## Mn₂GeO₄ (manganese orthogermanate) (#70)
r2SCAN+U results
largest atomic moment: 4.15 μB
magnetisation: 0.00 T
lead of parallel spins over the best other order: -32 meV per magnetic atom

## MgPuO₂(OH)₄·2H₂O (#12)
r2SCAN+rVV10 results
remark: the magnetic order is undecided
largest atomic moment: 1.67 μB
magnetisation: 0.14 T
lead of parallel spins over the best other order: 0.0 meV per magnetic atom

## Fe₂Sr₃O₅I₂ (#139)
r2SCAN+U results
largest atomic moment: 3.75 μB
magnetisation: 0.00 T
lead of parallel spins over the best other order: -285 meV per magnetic atom

## CuAcP (#194)
r2SCAN results
largest atomic moment: 0.13 μB
magnetisation: 0.09 T
size of the spin polarisation at Fermi level: 21 %
lead of parallel spins over the best other order: 7 meV per magnetic atom

## U2BeC2 (I4/mmm)
r2SCAN results
largest atomic moment: 1.05 μB
magnetisation: 0.46 T
size of the spin polarisation at Fermi level: 59 %
lead of parallel spins over the best other order: 6.4 meV per magnetic atom

## TiMn₂O₆ (#12)
r2SCAN+U results
largest atomic moment: 2.65 μB
magnetisation: 0.00 T
lead of parallel spins over the best other order: -2.7 meV per magnetic atom

## FeMnNiF₆ (#149)
PBE results
largest atomic moment: 4.05 μB
magnetisation: 0.75 T

## Mn₄Na₃O₈ (#12)
PBE results
largest atomic moment: 3.12 μB
magnetisation: 0.07 T
lead of parallel spins over the best other order: -85 meV per magnetic atom

## Be₄Mn₂As₂Te₃ (#119)
r2SCAN+rVV10 results
largest atomic moment: 3.86 μB
magnetisation: 0.00 T
lead of parallel spins over the best other order: -475 meV per magnetic atom

## Ir₄U₃Ge₄ (#115)
r2SCAN results
largest atomic moment: 2.42 μB
magnetisation: 0.12 T
size of the spin polarisation at Fermi level: 10 %
lead of parallel spins over the best other order: -63 meV per magnetic atom

## VAl₃O₆ (#155)
r2SCAN+U results
largest atomic moment: 1.53 μB
magnetisation: 0.00 T
lead of parallel spins over the best other order: -2 meV per magnetic atom

## GdGaO3 (Pnma)
r2SCAN results
largest atomic moment: 6.86 μB
magnetisation: 0.00 T
lead of parallel spins over the best other order: -2 meV per magnetic atom

## Ti₂ThBaO₆ (#26)
r2SCAN+U results
largest atomic moment: 0.64 μB
magnetisation: 0.00 T
lead of parallel spins over the best other order: -21 meV per magnetic atom

## VMnLa₂O₆ (#12)
r2SCAN+U results
largest atomic moment: 4.09 μB

## CoCs₂F₅ (#107)
r2SCAN results
largest atomic moment: 2.92 μB
magnetisation: 0.00 T
lead of parallel spins over the best other order: -1 meV per magnetic atom

## Mn₂Na₇Cl₉F₂ (#71)
r2SCAN+U results
largest atomic moment: 4.21 μB
magnetisation: 0.00 T
lead of parallel spins over the best other order: -17 meV per magnetic atom